Simulation summary

Hg$_3$Se$_2$Cl$_2$ (I2$_1$3, #199), Se antisite on the Hg site by r2SCAN+rVV10 with HSE06 band edges (remark: further charges may be stable) => charge-state transition level (2+/+) referenced to the VBM 0.97 eV, charge-state transition level (2+/+) under the CBM 1.91 eV, charge-state transition level (+/0) referenced to the VBM 1.25 eV, donor ionization energy (+/0) 1.63 eV, charge-state transition level (0/2-) referenced to the VBM 1.99 eV, charge-state transition level (0/2-) under the CBM 0.90 eV
YRbS$_2$ (R$\bar{3}$m, #166), Y self-interstitial by HSE => charge-state transition level (3+/2+) referenced to the VBM 2.28 eV, charge-state transition level (3+/2+) under the CBM 0.99 eV, charge-state transition level (2+/+) referenced to the VBM 2.66 eV, charge-state transition level (2+/+) under the CBM 0.61 eV, charge-state transition level (+/0) referenced to the VBM 3.13 eV, donor ionization energy (+/0) 0.13 eV
CaB$_5$O$_8$(OH)·H$_2$O (P2$_1$/c, #14), Be-for-B substitution, site 4e at 0.09 0.15 0.55 by HSE => acceptor ionization energy (0/-) 1.23 eV, charge-state transition level (0/-) under the CBM 6.10 eV
amorphous InGaZnO4, Ag on In's site, mean over sites by r²SCAN (remark: the same calculation in HSE06 failed its lab check; a learned potential made the glass) => charge-state transition level (+/0) referenced to the VBM -0.03 eV, acceptor ionization energy (0/-) 0.86 eV, charge-state transition level (-/2-) referenced to the VBM 1.35 eV
Ag$_3$PSe$_4$ (Pmn2$_1$, #31), Sr-for-Ag substitution by HSE => charge-state transition level (+/-) referenced to the VBM 1.23 eV, charge-state transition level (+/-) under the CBM 0.17 eV
La3CuSnSe7 (P63), La vacancy by r2SCAN+rVV10 with HSE06 band edges => charge-state transition level (2-/3-) referenced to the VBM 1.10 eV, charge-state transition level (2-/3-) under the CBM 1.08 eV
chalcopyrite CaGeN$_2$, vacancy on the N sublattice by r2SCAN with HSE06 band edges (remark: The perfect crystal gains by a distortion that a defect or a carrier set off in another calculation, so it is probably unstable at 0 K, and these numbers are for the undistorted form) => acceptor ionization energy (0/-) 2.44 eV, charge-state transition level (0/-) under the CBM 1.59 eV
ScAl7N8 (Cm), N vacancy, site 2a at 0.76 0 0.65 by r2SCAN with HSE06 band edges (remark: further charges may be stable) => acceptor ionization energy (0/-) 4.31 eV, charge-state transition level (0/-) under the CBM 1.04 eV, charge-state transition level (-/2-) referenced to the VBM 5.18 eV, charge-state transition level (-/2-) under the CBM 0.16 eV
Cd4Te3Se (P-43m), F on Se's site by r2SCAN+rVV10 with HSE06 band edges => charge-state transition level (+/-) referenced to the VBM 1.24 eV, charge-state transition level (+/-) under the CBM 0.20 eV
Li$_2$Rb$_2$SiO$_4$ (P$\bar{1}$, #2), Ce-for-Li substitution by DD-RSH-CAM => charge-state transition level (3+/2+) referenced to the VBM 1.45 eV, charge-state transition level (3+/2+) under the CBM 6.78 eV, charge-state transition level (2+/+) referenced to the VBM 5.82 eV, charge-state transition level (2+/+) under the CBM 2.42 eV, charge-state transition level (+/0) referenced to the VBM 6.72 eV, donor ionization energy (+/0) 1.51 eV
ferroelectric orthorhombic HfO$_2$, Ta-for-Hf substitution paired with an interstitial H atom by PBE0 => charge-state transition level (2+/0) referenced to the VBM 4.15 eV, acceptor ionization energy (0/-) 5.22 eV, charge-state transition level (-/2-) referenced to the VBM 5.53 eV, charge-state transition level (2-/3-) referenced to the VBM 5.63 eV
cassiterite (SnO$_2$), vacancy on the Sn sublattice by HSE (remark: v_Sn(-4) may not be converged; v_Sn can rearrange into a lower defect) => charge-state transition level (3-/4-) referenced to the VBM 2.45 eV, charge-state transition level (3-/4-) under the CBM 0.39 eV
CsSmC$_2$O$_6$ (C2/c, #15), Sm self-interstitial by HSE (remark: 4f levels left out) => charge-state transition level (3+/+) referenced to the VBM 3.57 eV, charge-state transition level (3+/+) under the CBM 2.47 eV
ZnDy$_2$S$_4$ (Pnma, #62), Mg-for-Dy substitution, site 4a at 0 0 0 by r2SCAN with HSE06 band edges (remark: 4f levels left out) => charge-state transition level (3+/0) referenced to the VBM 0.30 eV, charge-state transition level (3+/0) under the CBM 3.03 eV, acceptor ionization energy (0/-) 0.43 eV, charge-state transition level (0/-) under the CBM 2.89 eV
zinc-blende InP, P antisite on the In site paired with a Sn-for-In substitution by r²SCAN => charge-state transition level (3+/2+) referenced to the VBM 0.26 eV, charge-state transition level (2+/+) referenced to the VBM 0.44 eV
orthorhombic AlLi$_3$F$_6$, vacancy on the Li sublattice, site 4a at 0.13 0.65 0.49 by HSE (remark: further charges may be stable) => acceptor ionization energy (0/-) 0.93 eV, charge-state transition level (0/-) under the CBM 9.77 eV
Tb$_3$ONSe$_2$ (C2/m, #12), Mg-for-Tb substitution, site 4i at 0.19 0 0.68 by HSE (remark: further charges may be stable; 4f levels left out) => acceptor ionization energy (0/-) 0.42 eV, charge-state transition level (0/-) under the CBM 2.51 eV
orthorhombic perovskite TiBaO$_3$, Ta-for-Ti substitution by r2SCAN with HSE06 band edges (remark: further charges may be stable; By its imaginary polar vibration the perfect crystal would distort at 0 K, and these numbers are for the undistorted form) => charge-state transition level (+/0) referenced to the VBM 3.66 eV
ZnS (P3m1), interstitial Zn by HSE (remark: further charges may be stable) => charge-state transition level (2+/+) referenced to the VBM 2.32 eV, charge-state transition level (2+/+) under the CBM 1.07 eV, charge-state transition level (+/0) referenced to the VBM 2.45 eV, donor ionization energy (+/0) 0.94 eV
Zn4V2O9 (P21), O vacancy, site 2a at 0.01 0.18 0.08 by DD-RSH-CAM (remark: further charges may be stable) => charge-state transition level (2+/+) referenced to the VBM 2.60 eV, charge-state transition level (2+/+) under the CBM 3.05 eV, charge-state transition level (+/0) referenced to the VBM 5.49 eV
Pb$_3$GeO$_5$ (P2$_1$, #4), F-for-O substitution, site 2a at 0.12 0.69 0.89 by HSE => charge-state transition level (+/-) referenced to the VBM 2.88 eV, charge-state transition level (+/-) under the CBM 0.43 eV
PtPd$_2$MgO$_6$ (Cmmm, #65), vacancy on the Pt sublattice by HSE => acceptor ionization energy (0/-) 0.01 eV, charge-state transition level (0/-) under the CBM 0.48 eV, charge-state transition level (-/2-) referenced to the VBM 0.04 eV, charge-state transition level (-/2-) under the CBM 0.44 eV
orthorhombic GeS (Pnma, #62), vacancy on the S sublattice by r2SCAN+rVV10 with HSE06 band edges (remark: further charges may be stable) => charge-state transition level (-/2-) referenced to the VBM 1.16 eV, charge-state transition level (-/2-) under the CBM 0.53 eV
ordered Mg$_{0.5}$Zn$_{0.5}$S (P$\bar{4}$m2, #115), Zn antisite on the S site by HSE (remark: further charges may be stable) => charge-state transition level (4+/2+) referenced to the VBM 0.41 eV, charge-state transition level (4+/2+) under the CBM 3.40 eV, charge-state transition level (2+/+) referenced to the VBM 2.20 eV, charge-state transition level (2+/+) under the CBM 1.61 eV, charge-state transition level (+/0) referenced to the VBM 2.55 eV, donor ionization energy (+/0) 1.25 eV
AlZnLa$_3$S$_7$ (P6$_3$, #173), vacancy on the S sublattice, site 6c at 0.1 0.58 0.27 by r2SCAN with HSE06 band edges (remark: further charges may be stable) => charge-state transition level (2+/0) referenced to the VBM 2.10 eV, charge-state transition level (2+/0) under the CBM 1.21 eV
Cu2GaBS4 (I-4), Cr on Cu's site, site 2a at 0 0 0 by r2SCAN with HSE06 band edges => charge-state transition level (-/2-) referenced to the VBM 2.63 eV, charge-state transition level (-/2-) under the CBM 0.45 eV
Rh$_2$Ti$_2$SbAs (Pm, #6), vacancy on the Ti sublattice, site 1b at 0.63 0.5 0.88 by HSE (remark: further charges may be stable) => charge-state transition level (2+/+) referenced to the VBM 0.30 eV, charge-state transition level (2+/+) under the CBM 1.19 eV, charge-state transition level (+/0) referenced to the VBM 0.36 eV, donor ionization energy (+/0) 1.13 eV, charge-state transition level (0/2-) referenced to the VBM 0.43 eV, charge-state transition level (0/2-) under the CBM 1.07 eV
Ga$_4$HgSb$_4$Te (R3m, #160), La-for-Hg substitution by r2SCAN+rVV10 with HSE06 band edges => charge-state transition level (+/0) referenced to the VBM 0.57 eV, donor ionization energy (+/0) 0.00 eV
YScSe3 (C2/m), Zr on Sc's site, site 2a at 0 0 0 by HSE => charge-state transition level (+/0) referenced to the VBM 1.41 eV, donor ionization energy (+/0) 0.03 eV
Ga$_2$InTe$_3$ (C2/m, #12), vacancy on the Te sublattice, site 4i at 0.47 0 0.68 by r2SCAN+rVV10 with HSE06 band edges => acceptor ionization energy (0/-) 1.06 eV, charge-state transition level (0/-) under the CBM 0.55 eV, charge-state transition level (-/2-) referenced to the VBM 1.23 eV, charge-state transition level (-/2-) under the CBM 0.39 eV
Sb$_2$Se$_3$ (C2/m, #12), Te-for-Sb substitution, site 4i at 0.3 0 0.86 by r2SCAN+rVV10 with HSE06 band edges (remark: further charges may be stable) => charge-state transition level (+/-) referenced to the VBM 0.75 eV, charge-state transition level (+/-) under the CBM 0.08 eV
GaBiCa$_2$O$_6$ (P2$_1$/c, #14), vacancy on the O sublattice, site 4e at 0.26 0.7 0.05 by DD-RSH-CAM (remark: further charges may be stable) => charge-state transition level (2+/+) referenced to the VBM 2.48 eV, charge-state transition level (2+/+) under the CBM 1.13 eV, charge-state transition level (+/0) referenced to the VBM 2.55 eV, donor ionization energy (+/0) 1.06 eV